First-principles data

Crystal  Symmetry  Case  Method  Remark  Result
zirconium disulfide  R-3m  cobalt substitutional on zirconium  r2SCAN+rVV10 with HSE06 band edges  -  charge-state transition level (0/+) referenced to the VBM 0.27 eV; charge-state transition level (0/+) under the CBM 1.36 eV; charge-state transition level (−/0) referenced to the VBM 0.54 eV; charge-state transition level (−/0) under the CBM 1.09 eV; charge-state transition level (2−/−) referenced to the VBM 1.41 eV; charge-state transition level (2−/−) under the CBM 0.22 eV
triclinic bismuth niobate  -  lead substitutional on bismuth, site 2i at 0.27 0.12 0.63  r2SCAN with HSE06 band edges  -  charge-state transition level (−/+) referenced to the VBM 0.96 eV; charge-state transition level (−/+) under the CBM 2.89 eV
wurtzite-stannite CdCu2SiS4  -  phosphorus substitutional on silicon  r2SCAN with HSE06 band edges  further charges may be stable  charge-state transition level (−/+) referenced to the VBM 1.69 eV; charge-state transition level (−/+) under the CBM 0.64 eV
diamond cubic Si  Fd-3m  Ga on Si's site next to Se on Si's site  r2SCAN  -  charge-state transition level (0/+) referenced to the VBM 0.62 eV
alpha-quartz germanium dioxide  P3121  sulfur substitutional on oxygen  HSE06  -  charge-state transition level (0/+) referenced to the VBM 1.55 eV; charge-state transition level (0/+) under the CBM 3.91 eV
lithium ditungstate  P-1  tantalum substitutional on tungsten, site 2i at 0.19 0.95 0.84  HSE06  -  charge-state transition level (+/2+) referenced to the VBM 0.74 eV; charge-state transition level (+/2+) under the CBM 4.37 eV; charge-state transition level (−/+) referenced to the VBM 1.47 eV; charge-state transition level (−/+) under the CBM 3.64 eV
perovskite TmLaO3  -  lanthanum on the thulium site  r2SCAN with HSE06 band edges  further charges may be stable; 4f levels left out  charge-state transition level (−/0) referenced to the VBM 5.42 eV; charge-state transition level (−/0) under the CBM 1.03 eV; charge-state transition level (2−/−) referenced to the VBM 5.52 eV; charge-state transition level (2−/−) under the CBM 0.93 eV; charge-state transition level (3−/2−) referenced to the VBM 5.61 eV; charge-state transition level (3−/2−) under the CBM 0.84 eV
indium tellurate  P321  antimony substitutional on tellurium, site 1a at 0 0 0  DD-RSH-CAM  further charges may be stable  charge-state transition level (−/0) referenced to the VBM 1.98 eV; charge-state transition level (−/0) under the CBM 2.45 eV
rocksalt scandium nitride  -  oxygen substitutional on nitrogen  r2SCAN with HSE06 band edges  further charges may be stable; Its formation energy is below zero at every Fermi level, so either the crystal takes up this defect in bulk, or a competing phase that would limit it isn't listed  charge-state transition level (0/+) referenced to the VBM 0.92 eV; charge-state transition level (0/+) under the CBM 0.00 eV
Be2GeSiAs4  I-4  aluminum substitutional on beryllium, site 2c at 0 0.5 0.25  HSE06  -  charge-state transition level (0/+) referenced to the VBM 1.22 eV; charge-state transition level (0/+) under the CBM 0.03 eV
ordered Hg0.5Zn0.5Se  I-42d  selenium self-interstitial  r2SCAN+rVV10 with HSE06 band edges  -  charge-state transition level (+/2+) referenced to the VBM 0.26 eV; charge-state transition level (+/2+) under the CBM 0.74 eV; charge-state transition level (0/+) referenced to the VBM 0.40 eV; charge-state transition level (0/+) under the CBM 0.60 eV
strontium zirconate  Pnma  hydrogen at an interstitial site  r2SCAN with HSE06 band edges  -  charge-state transition level (−/+) referenced to the VBM 4.10 eV; charge-state transition level (−/+) under the CBM 1.22 eV
TiCaTeO6  P312  nitrogen substitutional on oxygen  r2SCAN with HSE06 band edges  -  charge-state transition level (0/+) referenced to the VBM 1.35 eV; charge-state transition level (0/+) under the CBM 2.94 eV; charge-state transition level (−/0) referenced to the VBM 2.56 eV; charge-state transition level (−/0) under the CBM 1.74 eV
CaMgP2O7  P-1  N on O's site, site 2i at 0.22 0.89 0.02  r2SCAN with HSE06 band edges  -  charge-state transition level (0/+) referenced to the VBM 0.67 eV; charge-state transition level (0/+) under the CBM 6.55 eV; charge-state transition level (−/0) referenced to the VBM 2.39 eV; charge-state transition level (−/0) under the CBM 4.83 eV
C18H18Br2N2  P21/c  phosphorus substitutional on nitrogen  r2SCAN+rVV10 with HSE06 band edges  Its formation energy is below zero at every Fermi level, so either the crystal takes up this defect in bulk, or a competing phase that would limit it isn't listed  charge-state transition level (0/2+) referenced to the VBM 0.27 eV; charge-state transition level (0/2+) under the CBM 3.89 eV
BaTa2O6  P-31m  C on O's site  HSE06  further charges may be stable  charge-state transition level (2+/4+) referenced to the VBM 1.99 eV; charge-state transition level (2+/4+) under the CBM 3.94 eV; charge-state transition level (+/2+) referenced to the VBM 2.63 eV; charge-state transition level (+/2+) under the CBM 3.30 eV; charge-state transition level (2−/+) referenced to the VBM 3.22 eV; charge-state transition level (2−/+) under the CBM 2.71 eV
Rb3Ac2BiS6  C2/m  N on S's site, site 8j at 0.23 0.34 0.71  DD-RSH-CAM  -  charge-state transition level (2+/3+) referenced to the VBM 1.06 eV; charge-state transition level (2+/3+) under the CBM 3.27 eV
indium arsenide  -  tellurium substitutional on arsenic  DD-RSH-CAM  -  charge-state transition level (0/+) referenced to the VBM 0.47 eV; charge-state transition level (0/+) under the CBM 0.00 eV
rubidium lanthanum tungstate  C2/m  fluorine substitutional on oxygen, site 4i at 0.08 0 0.91  r2SCAN with HSE06 band edges  -  charge-state transition level (0/+) referenced to the VBM 4.20 eV; charge-state transition level (0/+) under the CBM 0.99 eV; charge-state transition level (−/0) referenced to the VBM 4.22 eV; charge-state transition level (−/0) under the CBM 0.98 eV
α-alumina  R-3c  defect pair of a calcium substitutional on aluminum and a fluorine substitutional on oxygen  PBE0  -  charge-state transition level (+/2+) referenced to the VBM 0.66 eV; charge-state transition level (0/+) referenced to the VBM 1.06 eV; charge-state transition level (2−/0) referenced to the VBM 8.03 eV
Ruddlesden-Popper rubidium tetrachlorocadmate  -  cadmium self-interstitial  r2SCAN+rVV10 with HSE06 band edges  further charges may be stable  charge-state transition level (0/2+) referenced to the VBM 3.22 eV; charge-state transition level (0/2+) under the CBM 1.37 eV
indium gallium zinc oxide  Cmcm  indium on the zinc site  r2SCAN with HSE06 band edges  further charges may be stable  charge-state transition level (0/+) referenced to the VBM 2.72 eV; charge-state transition level (0/+) under the CBM 0.02 eV
rutile TiO2  P42/mnm  interstitial P  HSE06  -  charge-state transition level (4+/5+) referenced to the VBM 3.08 eV; charge-state transition level (4+/5+) under the CBM 0.32 eV
chalcopyrite CuInSe2  I-42d  Cu vacancy  r2SCAN with HSE06 band edges  -  charge-state transition level (−/0) referenced to the VBM 0.03 eV; charge-state transition level (−/0) under the CBM 0.72 eV
MgCaGe2O6  C2/c  vacant calcium site  HSE06  further charges may be stable  charge-state transition level (2−/−) referenced to the VBM 1.41 eV; charge-state transition level (2−/−) under the CBM 3.76 eV
Ta2O9Te2  P21/c  antimony substitutional on tellurium, site 4e at 0.13 0.64 0.82  HSE06  -  charge-state transition level (0/+) referenced to the VBM 1.11 eV; charge-state transition level (0/+) under the CBM 3.56 eV; charge-state transition level (−/0) referenced to the VBM 1.18 eV; charge-state transition level (−/0) under the CBM 3.49 eV
MoMg3N4  Pmn21  vacant molybdenum site  r2SCAN with HSE06 band edges  further charges may be stable  charge-state transition level (2+/3+) referenced to the VBM 0.08 eV; charge-state transition level (2+/3+) under the CBM 4.18 eV; charge-state transition level (+/2+) referenced to the VBM 2.01 eV; charge-state transition level (+/2+) under the CBM 2.25 eV; charge-state transition level (0/+) referenced to the VBM 2.70 eV; charge-state transition level (0/+) under the CBM 1.56 eV
baddeleyite-type niobium oxynitride  -  vacant oxygen site  r2SCAN with HSE06 band edges  further charges may be stable  charge-state transition level (0/+) referenced to the VBM 2.33 eV
BaAl2Te4  P4/nbm  interstitial Al  HSE06  further charges may be stable  charge-state transition level (+/2+) referenced to the VBM 0.12 eV; charge-state transition level (+/2+) under the CBM 2.13 eV; charge-state transition level (0/+) referenced to the VBM 2.20 eV; charge-state transition level (0/+) under the CBM 0.05 eV
rock-salt SrTe  Fm-3m  Y on Sr's site  r2SCAN+rVV10 with HSE06 band edges  further charges may be stable  charge-state transition level (0/+) referenced to the VBM 2.30 eV; charge-state transition level (0/+) under the CBM 0.15 eV
LaKTe2  R-3m  potassium self-interstitial  DD-RSH-CAM  -  charge-state transition level (0/+) referenced to the VBM 2.49 eV; charge-state transition level (0/+) under the CBM 0.06 eV
zinc-blende InP  F-43m  C on P's site next to Cd on In's site  HSE06  C_P–Cd_In can rearrange into a lower defect  charge-state transition level (2−/−) referenced to the VBM 0.52 eV; charge-state transition level (2−/−) under the CBM 0.83 eV